tetragonal AgAu₇In₂Sn₂ [I4/mmm] by r2SCAN => partial DOS of Ag 4d states at EF per eV and Ag atom 0.041, partial DOS of Au 5d states at EF per eV and Au atom 0.072, partial DOS of In 5s states at EF per eV and In atom 0.081, partial DOS of In 5p states at EF per eV and In atom 0.49, partial DOS of Sn 5s states at EF per eV and Sn atom 0.081, partial DOS of Sn 5p states at EF per eV and Sn atom 0.58
trigonal RbCoSbCl₆ [P312] by r2SCAN+U+rVV10 shifted to the HSE06 gap => RI (long-wavelength limit) 1.85, high-frequency dielectric constant 3.42, real part of the complex refractive index at 589 nm 1.91, optical anisotropy Δn in the long-wavelength limit 0.058, optical birefringence at 589 nm 0.069, Abbe number 19